First-principles data

formula  space group  case  theory  work function [eV]
Ni3Sb  Pm-3m, cubic  (111)-oriented surface, film 6.4 angstroms in thickness  r2SCAN meta-GGA  4.61
C15 SrPd2  -  (111)-oriented surface, a half-occupied layer of Pd termination above Sr  r2SCAN meta-GGA  2.48